Calculated properties

| crystal | symmetry | theory | result |
|---|---|---|---|
| HfMn6Ge6 | P6/mmm | r2SCAN | unit-cell volume (13 atoms) 182.5 Å³; volume per atom 14.04 Å³ |
| La$_{2}$CuAg | #160 | PET-OMat-S (machine-learned potential) | volume of the conventional unit cell (hexagonal axes, Z = 3) 353.8 Å³; volume per atom 29.48 Å³ |
| Ta$_{3}$W$_{2}$Ru | #65 | PBEsol | conventional cell volume (Z = 4) 389.0 Å³ |
| MgCdS$_{2}$ | #156 | PBEsol | conventional cell volume 189.3 Å³; number of formula units Z 2 |
| NaCu$_{2}$MnBr$_{6}$ | #15 | r2SCAN+U+rVV10 | volume of the conventional unit cell (40 atoms) 1025 Å³; volume per atom 25.62 Å³ |
| Pr3SmPd2Sn2O14 | Pmm2 | r2SCAN | unit cell volume (Z = 2) 582.6 Å³ |
| ZrRuN | #129 | optB88-vdW | cell volume V 78.82 Å³; number of atoms in the cell 6 |
| Ta18WGe11 | C2 | r2SCAN | cell volume V (60 atoms) 999.6 Å³ |